First-principles data

Task: estimate the PET-OMat-S+D3(BJ) (machine-learned potential) result for KNaO5SmTa (P4/nmm, #129).
Answer: unit cell volume 267.5 Å³ and number of formula units Z 2

Q: What does DFT-PBEsol give for AuH4K3O4 (Imm2, #44)?
A: The unit cell volume (Z = 2) is 310.8 Å³.

Q: What does DFT (r2SCAN) give for Au5MgMnZn3 (R3m, #160)?
A: The unit cell volume (hexagonal axes, Z = 3) is 483.3 Å³.

Task: estimate the hybrid DFT (HSE06) result for MgNbO3 (R3c, #161).
Answer: unit cell volume (hexagonal axes, 30 atoms) 332.7 Å³ and volume per atom 11.09 Å³

Task: estimate the BLYP result for Cu3In2Ni (P-3m1, #164).
Answer: unit cell volume 96.09 Å³ and number of formula units Z 1

Q: What does DFT (r2SCAN) give for FeNb11 (Immm, #71)?
A: The unit cell volume (Z = 2) is 415.6 Å³ and the volume per atom is 17.32 Å³.

Q: What does hybrid DFT (HSE06) give for Al3Ga2N5 (I4/mmm, #139)?
A: The unit cell volume is 173.7 Å³ and the number of formula units Z is 2.

Task: estimate the DFT (r2SCAN) result for HgNb2O6 (Pbcn, #60).
Answer: unit cell volume 461.2 Å³ and number of atoms in the cell 36